Simulation summary

Calculations on AlIn2P3 in I-4m2 with r2SCAN yield a shear modulus of 39.0 GPa, a Young's modulus of 99.8 GPa, a Poisson ratio of 0.28, a density of 4.06 g/cm³, a hydrostatic bulk modulus of 75.4 GPa and a universal anisotropy index of 0.57.